{"compound": "Sc3PdO", "space_group": "Cmcm", "method": "r2SCAN meta-GGA", "unit cell volume [Å³]": 330.6, "number of atoms in the cell": 20, "volume per atom [Å³]": 16.53}
{"compound": "BaWO4", "space_group": "P21/c", "method": "r²SCANh", "cell volume V (Z = 8) [Å³]": 709.0, "volume per atom [Å³]": 14.77}
{"compound": "Ho2Mn2O7", "space_group": "Fd-3m", "method": "r2SCAN meta-GGA", "unit-cell volume [Å³]": 958.3, "number of formula units Z": 8}
{"compound": "ZrCdAl2", "space_group": "P4/mmm", "method": "DFT-LDA", "cell volume V (Z = 1) [Å³]": 70.24, "volume per atom [Å³]": 17.56}